Calculated properties

Task: estimate the r2SCAN result for Cs4SnO4 (space group P-421c).
Answer: unit cell volume 477.0 Å³ and number of formula units Z 2